DFT results

r2SCAN+D3(BJ) run on C2H6Ca (space group #14) finished: volume = 9.0 Å³ per atom
r2SCAN run on Cs2 H2 O4 Si1 (space group #2) finished: field gradient Vzz (Si) = -4.34 ×10²¹ V/m², field gradient's asymmetry (Si) = 0.97
r2SCAN with HSE06 band edges run on As4 Be1 Ge2 Zn1 (space group #121), Li_Zn center, optimal growth conditions for forming the defect finished: formation energy with Fermi level at valence band top (charge 0) = 0.96 eV, formation energy with Fermi level at valence band top (charge -1) = 0.98 eV
r2SCAN+U+rVV10 run on Cl8 O2 Se4 Te3 W2 (space group #9) finished: bulk modulus = 21 GPa
r2SCAN and r2SCAN+rVV10 run on Ga3AsTeSe2 (space group Cm) finished: static permittivity = 12.2
PBEsol run on P1 Ti3(121) surface (space group #62) finished: surface energy = 2.35 J/m²
r2SCAN run on Cr1 Mg2 S8 Sc3 (space group #166), evaluated at temperature T = 300 K finished: frequency below which heat is carried in 100 nm grains (50%) = 76 cm-1, frequency below which heat is carried in 100 nm grains (90%) = 222 cm-1
r2SCAN+U run on F6 Mg2 V1 (space group #136), evaluated at temperature T = 600 K finished: frequency below which heat is carried in 100 nm grains (50%) = 119 cm-1, frequency below which heat is carried in 100 nm grains (90%) = 277 cm-1
HSE06 run on gallium arsenide (GaAs), C_As–Mg_Ga center finished: binding energy (positive if they attract) (C_As(-1) + Mg_Ga(-1) → C_As–Mg_Ga(-2)) = -0.14 eV
r2SCAN run on Fe1 Sc3 Y1 (space group #221) finished: shear modulus = 28.1 GPa, Young's modulus = 71.9 GPa, Poisson ratio = 0.28, density = 3.85 g/cm³, hydrostatic bulk modulus = 54.1 GPa, universal anisotropy index = 0.42
r2SCAN+rVV10 and r2SCAN run on La5GaTe8 (space group I-4) finished: elastic constant (C11) = 97.4 GPa, elastic constant (C12) = 24.2 GPa, elastic constant (C13) = 27.4 GPa, elastic constant (C33) = 101 GPa, elastic constant (C44) = 19.9 GPa, elastic constant (C66) = 20.7 GPa
PBEsol+DMFT run on Ti6Bi2P (space group P-62m), (10-10) surface, 6.3 Å film finished: largest lasting moment of a d shell in the paramagnet = 0.480 μB, largest instantaneous moment of a d shell = 1.726 μB, mass enhancement of the quasiparticles = 1.405
r2SCAN run on Ba1 Cu6 P2 (space group #123) finished: shear modulus = 33 GPa, Young's modulus = 87 GPa
r2SCAN+U shifted to the HSE06 gap run on ZnGaVO4 (space group C2/m) finished: onset of direct absorption at 1 per μm = 2.85 eV, computed onset above band gap = 0.07 eV, direct absorption at 589 nm = 0.00 per μm, efficiency of an ideal solar cell 0.5 μm thick by direct absorption = 5.8 %
PBEsol run on Ba1 P2 (space group #141) finished: volume = 23.9 Å³ per atom
r2SCAN run on Cs1 O8 Rb1 Tc2 (space group #166) finished: electrons per atom (filled shells, O 2p) = 4.7, band centre from the valence band top (filled shells, O 2p) = -1.46 eV